Simulation summary

Ge$_3$Si$_{13}$ (space group P1, No. 1) | r2SCAN meta-GGA | Raman shift of the strongest line 504 cm-1 | area fraction of the most intense Raman line in per cent 17 | scattering efficiency of the strongest Raman line 1400 ×10⁻⁹ per cm per sr | sum of the scattering efficiencies of all Raman lines 8300 ×10⁻⁹ per cm per sr | mean ε$_∞$ 12.21
BaNb$_4$O$_5$F (space group P4/mmm, No. 123) | r2SCAN meta-GGA | electric field gradient V$_{zz}$ at Ba -7.72 ×10²¹ V/m² | electric field gradient asymmetry η at the barium nucleus 0.00 | abs(C$_Q$) for Ba 44.1 MHz | Ba NQR frequency ν$_{NQR}$ (highest line) 22.0 MHz | electric field gradient V$_{zz}$ at F 6.28 ×10²¹ V/m² | electric field gradient asymmetry η at the fluorine nucleus 0.00
AgMg$_2$AlSe$_4$ (space group I$\bar{4}$2m, No. 121), (110) slab, AgAlSe$_2$-terminated, with Se beneath, from the bulk band edges | r²SCAN+rVV10 | surface electron affinity χ 3.9 eV
In$_7$P$_4$As$_3$ (space group R3m, No. 160), R3m ordered phase, 43% dissimilar pairs | DFT (PBEsol) | ΔH$_f$ -0.2 eV per atom
Rb3PbPu3S8 (space group R-3m) | r²SCAN+rVV10 | plasma energy ħω_p 0.24 eV | square root of the mean-square Fermi velocity 0.34 ×10⁵ m/s | interconnect figure of merit ρλ 369 ×10⁻¹⁶ Ω m² | lowest Drude plasma frequency 0.03 eV | plasma frequency along the direction where it is highest 0.29 eV | product of resistivity and electron mean free path along the most favourable axis 248 ×10⁻¹⁶ Ω m²
Mg$_3$CdO$_4$ (space group Pmmm, No. 47), at 600 kelvin | r2SCAN meta-GGA | median mean free path (MFP) of heat-conducting phonons 9.6 nm | v$_{median}$ of heat-carrying phonons 3.9 km s⁻¹ | median lifetime of the phonons responsible for heat conduction 2.5 ps
LaNiRuSi$_2$ (space group I$\bar{4}$m2, No. 119) | r2SCAN meta-GGA | interband ε$_2$ at 0.5 eV 37 | interband ε$_2$ at 0.75 eV 30 | interband ε$_2$ at 1 eV 28 | interband ε$_2$ at 1.25 eV 19 | interband ε$_2$ at 1.5 eV 17 | interband ε$_2$ at 2 eV 16
LiRuF$_6$ (space group P312, No. 149) | DFT-LDA (remark: doubtful: it includes the strain energy of another functional's geometry) | ΔH$_f$ -2.2 eV per atom